compound & symmetry & system & theory & remark & result \\
\hline
Mn$_{2}$ScTaO$_{6}$ & R3 & - & r²SCAN+U & - & calculated energy band gap 3.40 eV \\
CdAl$_{2}$Te$_{2}$Se$_{2}$ & P1 & - & hybrid DFT (HSE06) & - & calculated min. direct gap 2.69 eV; calculated electronic band gap E$_{g}$ with SOC included 2.52 eV; calculated direct gap E$_{g}$,dir with spin-orbit coupling included 2.52 eV \\
SrO$_{2}$ (strontium dioxide) & C2/c & - & r²SCAN with spin–orbit coupling & - & VB spin splitting 0.00 meV; valence-band spin-splitting strength α$_{v}$ 0.00 eV Å; spin splitting Δ$_{CB}$ 0.00 meV; linear spin-splitting coefficient of the conduction band 0.00 eV Å \\
Mg$_{17}$PdAl$_{11}$ & Cm & - & DFT (r2SCAN) & - & average atomic basin volume of magnesium from Bader analysis 8.0 Å³; average atomic basin volume of palladium from Bader analysis 43.0 Å³; average atomic basin volume of aluminum from Bader analysis 34.8 Å³ \\
a-Hf$_{0.6}$Al$_{0.16}$Zr$_{0.16}$Si$_{0.08}$O$_{1.92}$ & - & - & r²SCAN+rVV10 & a learned potential made the glass & density 7.52 g/cm3 \\
CuIn2PS2 & I-4m2 & P vacancy & r²SCAN with HSE06 band edges & - & acceptor ionization energy (0/1−) 0.05 eV; charge-state transition level (0/1−) under the CBM 0.93 eV \\
a-Zn$_{0.79}$Al$_{0.21}$O$_{x}$ & - & - & r²SCAN+rVV10 & a learned potential made the glass & density 4.92 g/cm3 \\
Nb$_{2}$O$_{3}$ (diniobium trioxide) & R-3 & at T = 300 K & DFT (r2SCAN) & - & lattice thermal conductivity 13 W/m-K; κ$_{lat}$ without phonon-isotope scattering 13 W/m-K; lattice contribution to the thermal conductivity with 100 nm grains 6.2 W/m-K; lattice thermal diffusivity 5.5 mm²/s; volumetric heat capacity at constant volume 2.35 MJ/(m³ K); heat-capacity-weighted anharmonic phonon linewidth as a percentage of frequency 0.83 \\